Bi<sub>5</sub>LaO<sub>9</sub> (Cm); r2SCAN+rVV10; unit cell volume 495.9 Å³; number of formula units Z 2
Cu<sub>3</sub>WTi<sub>4</sub> (P4/mmm); EAM (force field); unit cell volume (Z = 1) 122.2 Å³
Mg4Zn2S4TeSe (Cm); DFT (PBEsol); unit cell volume (Z = 2) 562.4 Å³
Pt<sub>3</sub>ZrB (Pm-3m); DFT (PBEsol); unit cell volume (Z = 1) 75.77 Å³
LaPd5Al2 (I4/mmm); hybrid DFT (HSE06); unit cell volume 264.6 Å³; number of formula units Z 2; volume per atom 16.54 Å³
K2LiAlBi2 (Ibam); r2SCAN+rVV10; unit cell volume 748.8 Å³; number of atoms in the cell 24
Hf<sub>5</sub>Se<sub>4</sub> (I4/m); PET-OMat-S (machine-learned potential); unit cell volume 383.6 Å³; number of atoms in the cell 18
AlGaAs<sub>2</sub> (P3m1); DFT (PBEsol); unit cell volume 91.01 Å³; number of formula units Z 1
Ag<sub>3</sub>CuMg<sub>4</sub>Sb<sub>4</sub> (P-43m); PET-OMAD-S (machine-learned potential); unit cell volume 261.6 Å³; number of atoms in the cell 12
BAlPSb (Pmm2); PBE+D3; unit cell volume (Z = 1) 76.22 Å³
SnGeSSe (Pmc2<sub>1</sub>); DFT (LDA); unit cell volume 178.6 Å³; number of formula units Z 2
Sn<sub>2</sub>HgCaP<sub>2</sub> (P-3m1); DFT (r2SCAN); unit cell volume (Z = 1) 154.5 Å³
Pt<sub>2</sub>IrSc<sub>4</sub> (R-3m); DFT (r2SCAN); unit cell volume (hexagonal axes) 402.8 Å³; number of formula units Z 3
Pt<sub>4</sub>VTa<sub>3</sub> (I4/mmm); DFT (PBEsol); unit cell volume 246.2 Å³; number of atoms in the cell 16
Sr2OI2 (Cmmm); DFT (r2SCAN); unit cell volume 311.1 Å³; number of formula units Z 2
MoSeTe (R3m); PBE+D3(BJ); unit cell volume (hexagonal axes) 195.8 Å³; number of atoms in the cell 9
rock-salt PbSe (Fm-3m); hybrid DFT (HSE06); unit cell volume (8 atoms) 235.1 Å³; volume per atom 29.38 Å³
Al<sub>6</sub>Ga<sub>2</sub>Co (P-62m); DFT (r2SCAN); unit cell volume (9 atoms) 140.2 Å³
Mg6Ir2Cu (P-3m1); DFT (LDA); unit cell volume 142.5 Å³; number of atoms in the cell 9
Sc4AlBiN2 (Amm2); PET-OMAD-S (machine-learned potential); unit cell volume (16 atoms) 264.7 Å³
BaCuO2 (Cmcm); r2SCAN+D3(BJ); unit cell volume (Z = 4) 255.5 Å³; volume per atom 15.97 Å³
Al<sub>4</sub>Co<sub>8</sub>NbTi<sub>3</sub> (Pm-3m); DFT (PBEsol); unit cell volume (Z = 1) 195.0 Å³
Cd<sub>2</sub>Zn<sub>2</sub>STe<sub>3</sub> (Cmm2); Stillinger-Weber (force field); unit cell volume 458.4 Å³; number of formula units Z 2
MoWSi<sub>3</sub>C<sub>5</sub> (R3m); MACE-MPA-0 (machine-learned potential); unit cell volume (hexagonal axes) 341.9 Å³; number of atoms in the cell 30